Computed values

BLYP gives Pb₂(VO)₃(SeO₃)₅ [Pnma, no. 62] (remark: it relaxed far from the starting structure) a unit cell volume of 1866 Å³, a number of atoms in the cell of 112 and a volume per atom of 16.66 Å³.